## Ru2LuCaB4 (Pmn2_1, No. 31)
r²SCAN results
energy of formation: -0.51 eV/atom

## Ga3IrTh2 (Pmma, No. 51), spin polarisation off
PBE results
energy of formation: -0.67 eV/atom

## Zr3CON (Imm2, No. 44)
r²SCAN results
energy of formation: -1.94 eV/atom

## AgSiAs (R3m, No. 160)
r2SCAN+rVV10 results
energy of formation: 0.09 eV/atom

## Yb2CH2 (P-3m1, No. 164)
r²SCAN results
energy of formation: -0.38 eV/atom

## Dy2SiTe (I4_1/amd, No. 141)
r²SCAN results
energy of formation: -1.24 eV/atom

## InLi3Rb2Te4 (C222, No. 21)
PBE results
energy of formation: -0.95 eV/atom

## Ga3Ta5Ti2C4 (Pmma, No. 51)
PBEsol results
energy of formation: -0.71 eV/atom

## Ag11Sb (C2/m, No. 12)
r²SCAN results
energy of formation: 0.03 eV/atom

## Hf2Ge (I4/mcm, No. 140)
PBE results
remark: doubtful: it includes the strain energy of another functional's geometry
energy of formation: -0.64 eV/atom

## α-MoB2 (P6/mmm)
PET-OMat-S (machine-learned potential) results
energy of formation: -0.30 eV/atom
measured: formation enthalpy = -96.3 kJ/mol (hexagonal, 298 K)

## elpasolite AlKCs2F6 (Fm-3m, No. 225)
r²SCAN results
energy of formation: -3.46 eV/atom

## Nb4GdC5 (R-3m, No. 166)
r²SCAN results
energy of formation: -0.57 eV/atom

## LaPt2Si (Cmcm)
PBE results
energy of formation: -1.14 eV/atom

## rocksalt AgCl (Fm-3m, No. 225)
PBE results
energy of formation: -0.46 eV/atom
measured: formation enthalpy = -127.07 kJ/mol (298.15 K)

## BiPd2Pr (Fm-3m, No. 225)
r²SCAN results
energy of formation: -0.73 eV/atom